DFT results

formula  symmetry  functional  result
Ti5Nb3B8C4  R-3m  r²SCAN  volume of the conventional unit cell (hexagonal axes) 568.8 Å³; number of atoms in the cell 60
sodium silver bismuth sulfide (NaAgBi2S4)  Cmc21  r2SCAN+D3  cell volume V (32 atoms) 779.8 Å³; volume per atom 24.37 Å³
WNi14Al  P4/mmm  r²SCAN  unit cell volume 174.6 Å³; number of formula units Z 1
Pt-Cu-Au compound Pt9Cu2Au  P4/mmm  r²SCAN  unit cell volume 178.4 Å³; number of atoms in the cell 12
sodium tin fluoride (Na2SnF6)  P-31m  SevenNet-0 (machine-learned potential)  unit cell volume (Z = 1) 129.3 Å³
CuAl7  Fm-3m  r²SCAN  cell volume 488.6 Å³; number of atoms in the cell 32
K2LiVO4  Pbca  r²SCAN  unit cell volume 1065 Å³; number of atoms in the cell 64
titanium germanide (TiGe)  P63/mmc  PBE  volume of the conventional unit cell (Z = 2) 86.81 Å³